First-principles data

| formula | symmetry | case | theory | remark | result |
|---|---|---|---|---|---|
| Zn$_3$MgSe$_4$ | P-43m | point defect Li$_{\mathrm{Zn}}$ | r2SCAN, against HSE06's band edges | - | depth of the defect's deepest level from the nearer band edge 0.40 eV; acceptor level above the VBM 0.40 eV |
| BiAu$_3$Ba$_6$ | P2$_1$/m | - | r2SCAN | - | ρλ figure of merit along the worst transport axis 88.8 ×10⁻¹⁶ Ω m² |
| C$_{13}$H$_{10}$ClNO$_2$ | P1 | - | r2SCAN+rVV10 | - | average volume per atom 10 Å^3/atom |
| K4Na2AsP | P-6m2 | - | r2SCAN+rVV10 | - | E$_{form}$ -0.5 eV per atom |
| SnCoMn$_2$ | F-43m | uniaxial strain ε = +2.4% along [111] | r2SCAN | without LO-TO splitting | ω$_{max}$(Γ) 247 cm-1 |
| Co$_3$Fe$_3$Si$_2$ | Pmmm | - | r2SCAN | - | 3d-projected local density of states at the Fermi level per eV per iron atom 0.24; 3d-projected local density of states at the Fermi level per eV per cobalt atom 0.22; 3p-projected local density of states at the Fermi level per eV per silicon atom 0.18 |
| NaAuF4 | P4/mmm | - | HSE03 | - | computed electronic band gap 0.0 eV |
| Sn$_2$Au$_4$MgBa | R-3m | - | r2SCAN | - | computed electronic band gap 0.0 eV |
| MgHgO2 | R-3m | N on O's site, in equilibrium with the phases into which the crystal would decompose | r2SCAN with HSE06 band edges | - | defect formation energy ΔH$_D$,q (q = +1, E$_F$ = E$_V$) 3.75 eV; defect formation energy ΔH$_D$,q (q = 0, E$_F$ = E$_V$) 4.88 eV; defect formation energy ΔH$_D$,q (q = -1, E$_F$ = E$_V$) 7.28 eV |
| AgCo(SO4)2 | C2/m | - | HSE06 | - | highest Co on-site moment magnitude within atom-centered spheres 2.66 Bohr magnetons; highest Ag on-site moment magnitude within atom-centered spheres 0.52 Bohr magnetons |
| BiLa$_4$As$_2$ | Cmcm | - | r2SCAN+rVV10 | - | elastic tensor component C$_{44}$ 22.5 GPa; elastic tensor component C$_{55}$ 28.5 GPa; elastic tensor component C$_{66}$ 44.0 GPa |
| TlRbCs$_2$F$_6$ | Fm-3m | - | r2SCAN | - | EFG tensor eigenvalue V$_{zz}$ for Cs 0.00 ×10²¹ V/m²; EFG tensor eigenvalue V$_{zz}$ for Rb 0.00 ×10²¹ V/m²; EFG tensor eigenvalue V$_{zz}$ for Tl 0.00 ×10²¹ V/m²; EFG tensor eigenvalue V$_{zz}$ for F 8.05 ×10²¹ V/m²; fluorine electric field gradient (EFG) asymmetry parameter 0.00 |
| PtCo$_2$Sc | Pm | - | r2SCAN | - | computed electronic band gap 0.0 eV |
| CdCu$_2$GeTe$_2$Se$_2$ | C2 | mobile holes (h⁺) | r2SCAN with spin–orbit coupling | The undoped crystal's own electrons and holes change the coefficient by 10 μV/K or more up to 10¹⁸ per cm³ at 300 K, up to 10¹⁹ at 600 K and up to 10²⁰ at 900 K, and the second set's often at heavier doping and lower temperature too. Those values, of which some even have their sign reversed, hang on the gap, and on giving electrons and holes the same relaxation time. r2SCAN usually makes a gap too narrow. HSE06 gives these bands a gap of 0.69 eV | S (600 K, doping 1e+18 cm⁻³) -92 uV/K; S (600 K, doping 1e+19 cm⁻³) 210 uV/K; S (600 K, doping 1e+20 cm⁻³) 194 uV/K; S (600 K, doping 1e+21 cm⁻³) 93 uV/K |
| α-Li$_3$N | - | - | r2SCAN | - | percentage change in lattice constant a for a volume change of 1% 0.33; % change in c per 1% change in cell volume 0.34 |
| Mo$_2$V$_7$ | C2/m | at p = 6 GPa | PBEsol | - | N(E) within ~0.2 eV of E$_F$ 1.287 states/eV per atom |